DFT results

Within r2SCAN+U+rVV10, CsPmMnBr₆ [P312, #149] is found to have a volume per atom of 39.5 Å3/atom.